First-principles data

DFT-r2SCAN predicts that Ag9Au2Sb in P4/mmm, tetragonal has a mean Bader charge (Ag) of 0.08 e, a mean Bader charge (Au) of -0.36 e and a mean Bader charge (Sb) of 0.00 e.
DFT-r2SCAN gives SrPdSi in P213 a mean Bader charge (Sr) of 1.38 e, a mean Bader charge (Pd) of -1.38 e and a mean Bader charge (Si) of 0.00 e.
DFT-r2SCAN predicts that CsZnGaF6 in Imma, orthorhombic has a mean Bader charge (Cs) of 0.95 e, a mean Bader charge (Zn) of 1.54 e, a mean Bader charge (Ga) of 2.21 e and a mean Bader charge (F) of -0.78 e.
DFT-r2SCAN gives Pt2Cu2P in Ccc2, orthorhombic a mean Bader charge (Pt) of -0.37 e, a mean Bader charge (Cu) of 0.40 e and a mean Bader charge (P) of -0.07 e.
DFT-r2SCAN predicts that Nb2Ni3S8 in Pbam, orthorhombic has a mean Bader charge (Ni) of 0.52 e, a mean Bader charge (Nb) of 1.85 e and a mean Bader charge (S) of -0.66 e.
r²SCAN+rVV10 predicts that BaI4 in P-1, triclinic has a mean Bader charge (Ba) of 1.52 e and a mean Bader charge (I) of -0.38 e.
r²SCAN+rVV10 gives AgBi2Se3Cl in P21/m, monoclinic a mean Bader charge (Ag) of 0.40 e, a mean Bader charge (Bi) of 1.21 e, a mean Bader charge (Se) of -0.71 e and a mean Bader charge (Cl) of -0.71 e.
r²SCAN+rVV10 gives MgInTe2 in R-3m a mean Bader charge (Mg) of 1.60 e, a mean Bader charge (In) of 0.74 e and a mean Bader charge (Te) of -1.17 e.
DFT-r2SCAN gives La6Ru2Zn in C2/m, monoclinic a mean Bader charge (La) of 0.77 e, a mean Bader charge (Ru) of -1.59 e and a mean Bader charge (Zn) of -1.47 e.
DFT-r2SCAN gives Rb2H(BH4) in Imm2, orthorhombic a mean Bader charge (Rb) of 0.83 e, a mean Bader charge (B) of 1.80 e and a mean Bader charge (H) of -0.69 e.
DFT-r2SCAN predicts that Y2Ni4ZnSn3 in P-4m2, tetragonal has a mean Bader charge (Y) of 1.74 e, a mean Bader charge (Ni) of -0.66 e, a mean Bader charge (Zn) of -0.07 e and a mean Bader charge (Sn) of -0.26 e.
r²SCAN+rVV10 gives NpO2(IO3)2 in P21/c, monoclinic a mean Bader charge (Np) of 2.94 e, a mean Bader charge (I) of 2.77 e and a mean Bader charge (O) of -1.06 e.
DFT-r2SCAN gives MgRh3Ga2 in P4/mmm, tetragonal a mean Bader charge (Mg) of 1.59 e, a mean Bader charge (Rh) of -0.96 e and a mean Bader charge (Ga) of 0.65 e.
DFT-r2SCAN gives Rh3Bi2As2 in P21/c, monoclinic a mean Bader charge (Rh) of -0.34 e, a mean Bader charge (Bi) of 0.48 e and a mean Bader charge (As) of 0.03 e.
DFT-r2SCAN predicts that Lu5Ir4Ge10 in P4/mbm, tetragonal has a mean Bader charge (Lu) of 1.70 e, a mean Bader charge (Ir) of -1.41 e and a mean Bader charge (Ge) of -0.29 e.
r²SCAN+rVV10 gives C14H8Cl2N4O2 in C2/m, monoclinic a mean Bader charge (C) of 0.51 e, a mean Bader charge (H) of 0.11 e, a mean Bader charge (O) of -1.19 e, a mean Bader charge (N) of -1.29 e and a mean Bader charge (Cl) of -0.21 e.